Calculated properties

crystal & symmetry & case & method & result \\
\hline
AlGe$_{3}$N$_{5}$ & P2$_{1}$, monoclinic & - & DFT-HSE06 & net moment 0.00 μB per atom \\
InTe & P6$_{3}$/mmc, hexagonal & - & r2SCAN+rVV10 & field gradient Vzz (In) -0.51 ×10²¹ V/m²; field gradient's asymmetry (In) 0.00; quadrupole coupling size (In) 9.60 MHz; highest NQR line (In) 1.60 MHz; field gradient Vzz (Te) 5.23 ×10²¹ V/m²; field gradient's asymmetry (Te) 0.00 \\
ilmenite-type NiMnO3 & R-3 & (01-12) surface, ending in O over O and Ni, from the bulk band edges & DFT-HSE06 & surface electron affinity 4.07 eV \\
EuPdTeO$_{6}$ & P312, trigonal & - & DFT-r2SCAN & interband ε2 (0.5 eV) 1.9; interband ε2 (0.75 eV) 4.1; interband ε2 (1 eV) 1.0; interband ε2 (1.25 eV) 1.4; interband ε2 (1.5 eV) 1.1; interband ε2 (2 eV) 0.24 \\
Cu$_{8}$O$_{8}$(NO$_{3}$) & Fmm2, orthorhombic & - & DFT-HSE06 & calculated least direct gap 1.19 eV \\
BaGa$_{2}$Se$_{4}$ & Cccm, orthorhombic & Se vacancy (V$_\text{Se}$), 8l site at (0.24, 0.91, 0) & DD-RSH-CAM & transition level above valence band (-1/-2) 3.29 eV; transition level below conduction band (-1/-2) 0.16 eV \\
CoGeTe & Pbca & F on Te's site & r2SCAN with HSE06 band edges & zero phonon line (electron capture at charge +1) 0.58 eV; relaxation energy (electron capture at charge +1) 0.08 eV; emission peak if radiative (electron capture at charge +1) 0.50 eV; emission width at 300 K (electron capture at charge +1) 0.15 eV \\
Nb3TeI4Cl3 & P3m1 & - & DFT-HSE06 & calculated layer band gap 1.68 eV \\
C14H13N3O2 & P-1 & - & r2SCAN+rVV10 & mean electron mass 12.00 electron masses \\
TeS & P2$_{1}$2$_{1}$2$_{1}$, orthorhombic & - & r2SCAN+rVV10 and r2SCAN & elastic constant (C11) 25.8 GPa; elastic constant (C12) 2.2 GPa; elastic constant (C13) 7.7 GPa; elastic constant (C22) 11.0 GPa; elastic constant (C23) 11.0 GPa; elastic constant (C33) 20.2 GPa \\
InNb$_{3}$O$_{9}$(10$\bar{2}$) & P2$_{1}$, monoclinic & terminated by 2 O, with 2 O and O beneath, from the bulk band edges & DFT-HSE06 & surface ionization energy 8.73 eV \\
K$_{2}$HfBr$_{5}$Cl & I4mm, tetragonal & - & r2SCAN+rVV10 & mean Bader basin volume (K) 23.6 Å³; mean Bader basin volume (Hf) 12.1 Å³; mean Bader basin volume (Br) 37.6 Å³; mean Bader basin volume (Cl) 33.1 Å³ \\